DFT results

CdMgTe2(10-10) surface (#156), MgTe termination above CdTe, from the bulk band edges by HSE06 → surface electron affinity 3.76 eV
In8Ba8O19(010) surface (#8), Ba termination above In2O4, from the bulk band edges by HSE06 → surface electron affinity 1.28 eV
Sc4O4S3 (Amm2), (100) surface, ending in half a plane of ScOS over ScO, from the bulk band edges by HSE06 → surface electron affinity 2.98 eV
barium nitride hydride(11-20) surface (#164), 3.9 Å thick film by LDA → surface electron affinity 1.03 eV